DFT results

Crystal, Space group, System, Functional, Result
Hf2Ti2Se5Te3, "Pm, No. 6", -, HSE06+D3(BJ), average DOS within approximately ±0.4 eV of the Fermi level 0.207 states/eV per atom
Ba2IrO4, "I41/acd, No. 142", -, r²SCAN, g(E_F) 0.33 per eV per atom
SrGa5, P6/mmm, -, r²SCAN, average DOS within approximately ±0.2 eV of the Fermi level 0.402 states/eV per atom
K2PbVCl6, P-1, -, r2SCAN+U+rVV10, shortest V–Cl distance 2.49 Å; shortest Pb–Cl distance 2.84 Å; shortest K–Cl distance 3.09 Å
Ca2LaNi2, "C2/c, No. 15", -, r²SCAN, shear modulus 13.1 GPa; Young's modulus 34.6 GPa; ν 0.32; density 4.33 g cm⁻³; bulk modulus 28.5 GPa; Ranganathan–Ostoja-Starzewski anisotropy index 1.9
YMg6Hf, Cmmm, -, r²SCAN, imaginary dielectric function ε_2 (interband only) at 3 eV 12; imaginary dielectric function ε_2 (interband only) at 5 eV 6.3
CaP3, "P-1, No. 2", free carriers (electrons), HSE06 + spin-orbit coupling, (S²σ/τ)_max at T = 600 K subject to abs(S) ≥ 100 μV/K 5.1 ×10¹⁰ W/(m K² s); (S²σ/τ)_max at T = 900 K subject to abs(S) ≥ 100 μV/K 10 ×10¹⁰ W/(m K² s)
Al3PO7, "R3m, No. 160", -, DFT-LDA, electron effective mass 0.45 m₀